Na2Bi in Immm by r2SCAN -> total magnetic moment 0.00 μB/formula unit
Ti16N17 in P-3m1 by r²SCAN+rVV10 -> total magnetic moment 0.00 μB/formula unit
YZr2Bi in Cmcm by r2SCAN (remark: the magnetic order is undecided) -> total magnetic moment 0.3 μB/formula unit
sodium cuprate(III) in C2/m by r2SCAN -> total magnetic moment 0.00 μB/formula unit
Y4Co19Ir in Cmmm by r2SCAN -> total magnetic moment 31.33 μB/formula unit
Zr2VCr in R-3m by PBEsol (remark: another spin order may be lower) -> total magnetic moment 1.48 μB/formula unit
La2Pd3Ge in R-3m by r2SCAN -> total magnetic moment 0.00 μB/formula unit
Ga3PSe3 in Cmc21 by r²SCAN+rVV10 -> total magnetic moment 0.00 μB/formula unit
LiBaBiTe in P4/nmm by r²SCAN+rVV10 -> total magnetic moment 0.00 μB/formula unit
diantimony trioxide in Pnma by r2SCAN -> total magnetic moment 0.00 μB/formula unit
Ag3Sb in Pmmn by r2SCAN -> total magnetic moment 0.00 μB/formula unit
CaPdSi3 in Cmm2 by r2SCAN -> total magnetic moment 0.00 μB/formula unit
BeAl2GeN4 in I-4 by r2SCAN -> total magnetic moment 0.00 μB/formula unit
Ba7Ge2S6 in Imm2 by r²SCANh -> total magnetic moment 0.00 μB/formula unit
CrAlSi2 in Cmcm by r2SCAN -> total magnetic moment 0.00 μB/formula unit
DyO(NO3) in Aem2 by HSE06 (remark: 4f moments left out) -> total magnetic moment 0.00 μB/formula unit